compound	space group	case	theory	remark	result
β-silicon nitride	-	sodium-for-silicon substitution (Na_Si)	r²SCAN with HSE06 band edges	-	transition level above valence band (0/-1) 1.27 eV; transition level below conduction band (0/-1) 4.50 eV; transition level above valence band (-2/-3) 2.61 eV; transition level below conduction band (-2/-3) 3.16 eV
AlSiAsS	P3m1, #156	-	r²SCAN+rVV10	-	energy above hull 102 meV/atom; cohesive energy 4.24 eV/atom; density 2.97 g/cm³
ZnRhPt₂	Pmm2, #25	-	PBEsol	-	formation energy -0.20 eV per atom
iron diphosphide (010) (Pnnm)/cesium tellurium chloride (111) (Fm3̄m) junction	-	-	r²SCAN+rVV10	-	work of separation 0.235 J/m²; shortest distance across 3.47 Å; interface dipole 0.313 eV
Ga₂In₂Sc₅	Cmce, #64	-	r²SCAN	-	theoretical band gap 0.00 eV
CrTlC₂O₆	R3̄, #148	neutral native chromium interstitial (Crᵢ), 30-atom simulation cell	PBEsol	doubtful: the cell isn't fully relaxed	net spin moment of the cell 15 μB; largest spin moment on one atom 3.494 μB
Cu₆TlO₈Br	Fm3̄m, #225	-	r²SCAN	-	states at the Fermi level per eV per atom of its element (Tl 6s) 0.00; states at the Fermi level per eV per atom of its element (Tl 6p) 0.015; states at the Fermi level per eV per atom of its element (Cu 3d) 0.17; states at the Fermi level per eV per atom of its element (Br 4p) 0.029; states at the Fermi level per eV per atom of its element (O 2p) 0.15
Cs₂O₂ (cesium peroxide)	Immm, #71	oxygen vacancy (V_O)	r²SCAN+rVV10 with HSE06 band edges	-	transition level above valence band (0/-1) 3.19 eV; transition level below conduction band (0/-1) 0.04 eV